Calculated properties

r²SCAN+rVV10 predicts that I4/mcm Hf2Si(211) on P-6m2 InSe(0001) has a shortest distance across of 2.43 Å and an interface dipole of -0.94 eV.
r²SCAN+rVV10 predicts that Ti6O(0001) (P-31c) on SrCO3(100) (Pnma) has a shortest distance across of 1.94 Å and an interface dipole of 2.33 eV.
r²SCAN+rVV10 predicts that TaN(11-20) (P-62m) on AlSb(100) (F-43m) has a shortest distance across of 1.89 Å.
r²SCAN+rVV10 predicts that Co2B(110) (I4/mcm) on HfS2(0001) (P-3m1) has a shortest distance across of 2.21 Å and an interface dipole of -0.447 eV.
r²SCAN+rVV10 predicts that FeSe2(010) (Pnnm) on SiO2(100) (I-42d) has a shortest distance across of 1.89 Å.
r²SCAN+rVV10 predicts that Cmcm ZrSi2(010) on P2/c ScTaO4(110) has a shortest distance across of 2.10 Å.
r²SCAN+rVV10 gives Pd4Se(110) (P-421c) on PoO2(110) (Fm-3m) a shortest distance across of 2.20 Å and an interface dipole of 1.00 eV.
r²SCAN+rVV10 predicts that TaSb2(001) (C2/m) on PbTi3O7(100) (P21/m) has a shortest distance across of 1.93 Å and an interface dipole of 0.90 eV.
r²SCAN+rVV10 predicts that Ti5Si4(001) (P41212) on Ba2ZrO4(001) (I4/mmm) has a shortest distance across of 1.91 Å and an interface dipole of 3.16 eV.
r²SCAN+rVV10 gives HoTl(100) (Pm-3m) on Sr3SiO5(101) (P4/ncc) a shortest distance across of 2.05 Å and an interface dipole of 1.83 eV.
r²SCAN+rVV10 gives CaAg(010) (Cmcm) on K3Sb(0001) (P63/mmc), coincidence cell 4 a shortest distance across of 3.26 Å and an interface dipole of 1.50 eV.
r²SCAN+rVV10 predicts that P-62m Pt2Ge(10-11) on P63mc AlN(10-10) has a shortest distance across of 1.91 Å and an interface dipole of 0.844 eV.
r²SCAN+rVV10 predicts that Cmc21 Si2N2O(100) on Pnna SnWO4(010) has a shortest distance across of 2.07 Å.
r²SCAN+rVV10 gives Ta2Ni(110) (I4/mcm) on Na3P(0001) (P63/mmc), coincidence cell 2 a shortest distance across of 2.64 Å and an interface dipole of 2.63 eV.
r²SCAN+rVV10 gives I4/mmm In(001) on P4/nmm BaHCl(001) a shortest distance across of 3.10 Å and an interface dipole of 0.0724 eV.
r²SCAN+rVV10 gives P63/mmc Ti3Al(0001) on R-3m Sb2Te3(0001) a shortest distance across of 2.64 Å and an interface dipole of 0.04 eV.
r²SCAN+rVV10 predicts that Ni3N(0001) (P6322) on ScF3(110) (Pm-3m) has a shortest distance across of 1.94 Å and an interface dipole of -1.68 eV.
r²SCAN+rVV10 predicts that I4/m Ti4O5(100) on P4mm PbTiO3(100) has a shortest distance across of 1.88 Å and an interface dipole of -0.612 eV.
r²SCAN+rVV10 gives SiTe2(10-10) (P-3m1) on LaVO4(001) (P21/c) a shortest distance across of 3.15 Å and an interface dipole of -1.62 eV.
r²SCAN+rVV10 gives BaAg5(0001) (P6/mmm) on Ni3Sn4(100) (C2/m) a shortest distance across of 2.47 Å.
r²SCAN+rVV10 predicts that MoO2(100) (P42/mnm) on TaP(001) (I41md) has a shortest distance across of 2.01 Å and a contact potential of 1.14 eV.
r²SCAN+rVV10 predicts that LaS(100) (Fm-3m) on ZnS(110) (F-43m) has a shortest distance across of 2.77 Å and an interface dipole of -2.00 eV.
r²SCAN+rVV10 gives Fm-3m TiN(100) on 6H SiC(10-10) a shortest distance across of 1.76 Å and an interface dipole of -2.04 eV.
r²SCAN+rVV10 gives Bi(0001) (R-3m) on MoS2(0001) (P63/mmc) a shortest distance across of 3.35 Å and an interface dipole of -0.72 eV.
r²SCAN+rVV10 predicts that Cu3Au(111) (Pm-3m) on Sc2O2S(0001) (P63/mmc) has a shortest distance across of 2.07 Å and an interface dipole of 1.04 eV.
r²SCAN+rVV10 predicts that SrSn(010) (Cmcm) on BaTiO3(110) (P4mm) has a shortest distance across of 2.31 Å and an interface dipole of -1.57 eV.
r²SCAN+rVV10 gives GeO2(10-11) (P3121) on BaS(100) (Fm-3m) a shortest distance across of 2.20 Å.
r²SCAN+rVV10 predicts that NbC(100) (Fm-3m) on Li2O(111) (Fm-3m) has a shortest distance across of 2.10 Å and an interface dipole of 1.65 eV.
r²SCAN+rVV10 predicts that Mo2C(101) (Pbcn) on Ba2PbO4(112) (I4/mmm) has a shortest distance across of 1.94 Å and an interface dipole of 0.728 eV.
r²SCAN+rVV10 gives VN(100) (Fm-3m) on Mg2Ge(110) (Fm-3m) a shortest distance across of 2.19 Å and an interface dipole of -0.25 eV.
r²SCAN+rVV10 gives YB12(111) (Fm-3m) on ZnSiO3(100) (C2/c) a shortest distance across of 1.43 Å.
r²SCAN+rVV10 predicts that I41md TaP(001) on Fm-3m HfB12(100) has a shortest distance across of 2.15 Å.